Q: What does r2SCAN, by a search for non-collinear orders give for RuTaO5 (Pbam)?
A: The net magnetisation with non-collinear spins allowed is 0.00 μB per formula unit.